| Formula | Space group | Method | Result |
|---|---|---|---|
| triclinic intermetallic Ta2Au | #2 | DFT (r2SCAN) | volume of the conventional unit cell (6 atoms) 106.5 Å³ |
| tetragonal intermetallic CoAu3Zn4 | #123 | DFT (r2SCAN) | conventional cell volume 118.0 Å³; number of atoms in the cell 8 |
| tetragonal LiSrAl2InP4 | #111 | DFT (PBEsol) | cell volume V 209.3 Å³; number of atoms in the cell 9 |
| tetragonal BaPbHfNbO6 | #129 | MACE-MPA-0 (machine-learned potential) | unit cell volume (Z = 2) 288.9 Å³ |